Simulation summary

Na10YSb9Te20 (C2/c)
functional: r2SCAN
volume of the conventional unit cell (Z = 4): 5054 Å³

NbVN2 (Pmm2, orthorhombic)
functional: PBEsol
unit cell volume (4 atoms): 38.19 Å³

Cs2Cd3S6 (C2/c, monoclinic)
functional: r2SCAN+rVV10
unit cell volume: 1239 Å³
number of formula units Z: 4

Sc4CSe3 (Cmmm, orthorhombic)
functional: r2SCAN+D3(BJ)
unit cell volume: 290.1 Å³
number of formula units Z: 2

MgCN2 (R-3m, rhombohedral)
functional: revTPSS
unit cell volume (hexagonal axes): 131.7 Å³
number of formula units Z: 3

Sr5MgSn2O (Cm, monoclinic)
functional: SevenNet-l3i5 (machine-learned potential)
unit cell volume: 549.3 Å³
number of formula units Z: 2

Y2TaNbO8 (P2, monoclinic)
functional: SevenNet-0 (machine-learned potential)
conventional cell volume: 152.3 Å³
number of formula units Z: 1

Y3Sc2AlN6 (P4/mmm, tetragonal)
functional: PBEsol
unit cell volume (Z = 1): 150.5 Å³

TiNi6Ga (P4/mmm, tetragonal)
functional: HSE06
unit cell volume (Z = 1): 89.58 Å³
volume per atom: 11.20 Å³

C8H12O4 (P-1, triclinic)
functional: r2SCAN+D3(BJ)
unit cell volume (24 atoms): 189.9 Å³

Hf3ZrSeTe7 (Cm, monoclinic)
functional: r2SCAN+D3(BJ)
unit cell volume: 726.6 Å³
number of formula units Z: 2
volume per atom: 30.28 Å³

Sn3Ge4Si5 (P3m1, trigonal)
functional: GFN1-xTB (tight binding)
conventional cell volume: 303.9 Å³
number of formula units Z: 1

zinc blende CrSb (F-43m, cubic)
functional: PBEsol
volume of the unit cell: 218.9 Å³
number of formula units Z: 4

SiIn (Amm2, orthorhombic)
functional: HSE06
remark: doubtful: it relaxed to a cell whose proportions differ from the given one's by over 8%
unit cell volume (Z = 8): 343.3 Å³
volume per atom: 21.45 Å³

Ti2O3F2 (C2/c, monoclinic)
functional: r2SCAN
unit cell volume: 310.0 Å³
number of atoms in the cell: 28

GeSi7 (P-43m, cubic)
functional: PET-OMAD-S (machine-learned potential)
unit cell volume: 162.5 Å³
number of formula units Z: 1

YScIn2N4 (C2/m, monoclinic)
functional: SevenNet-l3i5 (machine-learned potential)
volume of the conventional unit cell: 209.5 Å³
number of atoms in the cell: 16

CsSrH3 (Pm-3m, cubic)
functional: r2SCAN
conventional cell volume: 115.0 Å³
number of formula units Z: 1

Ni2Pd2GeSi3 (Pm, monoclinic)
functional: PBEsol
unit cell volume: 108.6 Å³
number of atoms in the cell: 8

HfGeO4 (P2_1/c, monoclinic)
functional: PBEsol
unit-cell volume (Z = 2): 130.0 Å³

TlBiInF7 (Cm)
functional: r2SCAN+rVV10
unit-cell volume (Z = 2): 304.2 Å³

Ti2Nb2SeS (Imma)
functional: optB88-vdW
unit cell volume: 438.2 Å³
number of formula units Z: 4

AgCd2GaTe4 (I-42m)
functional: PET-OMat-S (machine-learned potential)
unit cell volume: 543.7 Å³
number of atoms in the cell: 16
volume per atom: 33.98 Å³

MgAg2MnO4 (P2/m, monoclinic)
functional: N12
conventional cell volume (Z = 1): 92.60 Å³